First-principles data

Cu6YO8Br (Fm-3m); DFT-r2SCAN; vibrational entropy (50 K) 27 J/(mol K); vibrational entropy (100 K) 91 J/(mol K); vibrational entropy (200 K) 224 J/(mol K); vibrational entropy (298 K) 339 J/(mol K); vibrational entropy (600 K) 584 J/(mol K); vibrational entropy (1000 K) 779 J/(mol K)
In5P3S3 (Pmm2); r²SCAN+rVV10; vibrational entropy (50 K) 59 J/(mol K); vibrational entropy (100 K) 140 J/(mol K); vibrational entropy (200 K) 271 J/(mol K); vibrational entropy (298 K) 365 J/(mol K); vibrational entropy (600 K) 548 J/(mol K); vibrational entropy (1000 K) 685 J/(mol K)
LiRb2PO4 (Cmc2_1); DFT-r2SCAN; vibrational entropy (50 K) 25.6 J/(mol K); vibrational entropy (100 K) 70.4 J/(mol K); vibrational entropy (200 K) 140.0 J/(mol K); vibrational entropy (298 K) 192.8 J/(mol K); vibrational entropy (600 K) 308.0 J/(mol K); vibrational entropy (1000 K) 402.4 J/(mol K)
CsLiN2H4S2O6 (P-1); DFT-r2SCAN; vibrational entropy (50 K) 46 J/(mol K); vibrational entropy (100 K) 110 J/(mol K); vibrational entropy (200 K) 208 J/(mol K); vibrational entropy (298 K) 286 J/(mol K); vibrational entropy (600 K) 469 J/(mol K); vibrational entropy (1000 K) 634 J/(mol K)
W2C (P-31m); DFT-r2SCAN; vibrational entropy (50 K) 7.8 J/(mol K); vibrational entropy (100 K) 27.3 J/(mol K); vibrational entropy (200 K) 57.6 J/(mol K); vibrational entropy (298 K) 79.8 J/(mol K); vibrational entropy (600 K) 125.1 J/(mol K); vibrational entropy (1000 K) 161.7 J/(mol K); vs measured: W2C (β): standard entropy = 81.6 J/(mol K) (single crystal)
Sr5Sn2As6 (Pbam); r²SCAN+rVV10; vibrational entropy (50 K) 69 J/(mol K); vibrational entropy (100 K) 203 J/(mol K); vibrational entropy (200 K) 395 J/(mol K); vibrational entropy (298 K) 519 J/(mol K); vibrational entropy (600 K) 741 J/(mol K); vibrational entropy (1000 K) 906 J/(mol K)
Mg2GeI6 (P-31m); r²SCAN+rVV10; vibrational entropy (50 K) 81.9 J/(mol K); vibrational entropy (100 K) 188.1 J/(mol K); vibrational entropy (200 K) 325.8 J/(mol K); vibrational entropy (298 K) 411.3 J/(mol K); vibrational entropy (600 K) 566.1 J/(mol K); vibrational entropy (1000 K) 680.4 J/(mol K)
Mg2SiO4 (Cmc2_1); DFT-r2SCAN; vibrational entropy (50 K) 2.1 J/(mol K); vibrational entropy (100 K) 11.2 J/(mol K); vibrational entropy (200 K) 47.6 J/(mol K); vibrational entropy (298 K) 87.5 J/(mol K); vibrational entropy (600 K) 184.8 J/(mol K); vibrational entropy (1000 K) 267.4 J/(mol K); vs measured: Mg2SiO4 (forsterite, Pnma): standard entropy = 95.2 J/(mol K) (298 K, calorimetry)
C-type Nd2O3; DFT-r2SCAN; vibrational entropy (50 K) 9.0 J/(mol K); vibrational entropy (100 K) 31.5 J/(mol K); vibrational entropy (200 K) 79.0 J/(mol K); vibrational entropy (298 K) 117.5 J/(mol K); vibrational entropy (600 K) 196.5 J/(mol K); vibrational entropy (1000 K) 258.5 J/(mol K); vs measured: Nd2O3 (hexagonal, P-3m1): standard entropy = 37.9 cal/(mol K) (298 K)
AuYBaTe3 (P2_1/m); r²SCAN+rVV10; vibrational entropy (50 K) 72.0 J/(mol K); vibrational entropy (100 K) 147.6 J/(mol K); vibrational entropy (200 K) 242.4 J/(mol K); vibrational entropy (298 K) 300.0 J/(mol K); vibrational entropy (600 K) 403.8 J/(mol K); vibrational entropy (1000 K) 480.0 J/(mol K)
CdBi2Cs4Cl12 (R-3m); r²SCAN+rVV10; vibrational entropy (50 K) 211 J/(mol K); vibrational entropy (100 K) 439 J/(mol K); vibrational entropy (200 K) 726 J/(mol K); vibrational entropy (298 K) 904 J/(mol K); vibrational entropy (600 K) 1231 J/(mol K); vibrational entropy (1000 K) 1472 J/(mol K)
HfS2 (R-3m); r²SCAN+rVV10; vibrational entropy (50 K) 11.1 J/(mol K); vibrational entropy (100 K) 29.1 J/(mol K); vibrational entropy (200 K) 63.6 J/(mol K); vibrational entropy (298 K) 89.1 J/(mol K); vibrational entropy (600 K) 138.6 J/(mol K); vibrational entropy (1000 K) 176.1 J/(mol K)